Simulation summary

r²SCAN+rVV10 predicts that Cl8EuTl2 (space group No. 13) has a plasma frequency of 0.61 eV, a rms Fermi velocity of 0.99 ×10⁵ m/s, a resistivity times mean free path of 207 ×10⁻¹⁶ Ω m², a lowest plasma frequency of 0.35 eV, a highest plasma frequency of 0.79 eV and a resistivity times mean free path along best axis of 157 ×10⁻¹⁶ Ω m².

r²SCAN+rVV10 predicts that AlSiSe3 (space group P-31m) has an electron mass (in the ab plane) of 0.16 m_e and an electron mass (along c) of 0.29 m_e.

r²SCAN + SOC predicts that p-type carriers in delafossite CuLaO2 (space group No. 166) has a highest power factor over relaxation time (300 K) of 41 ×10¹⁰ W/(m K² s), a highest power factor over relaxation time (600 K) of 53 ×10¹⁰ W/(m K² s) and a highest power factor over relaxation time (900 K) of 54 ×10¹⁰ W/(m K² s).

r2SCAN meta-GGA gives AuCs3Ge4 (space group No. 59) a gap slope with pressure of -35.3 meV/GPa, a theoretical gap slope with log volume of 0.60 eV, a theoretical least direct gap slope with log volume of 0.50 eV and a hydrostatic bulk modulus of 16.9 GPa.